When TlSiS3 (No. 162) is calculated with LDA, the unit cell volume is 213.1 Å³ and the number of formula units Z is 2.
We ran r2SCAN on MnV2O4 (Fd-3m) and found that its cell volume is 608.2 Å³, its number of formula units Z is 8 and its volume per atom is 10.86 Å³.
When NaNbO3 (No. 160) is calculated with SCAN, the unit cell volume (hexagonal axes, 15 atoms) is 190.5 Å³ and the volume per atom is 12.70 Å³.
When BaSiC3 (No. 191) is calculated with r2SCAN, the unit cell volume is 163.3 Å³, the number of formula units Z is 2 and the volume per atom is 16.33 Å³.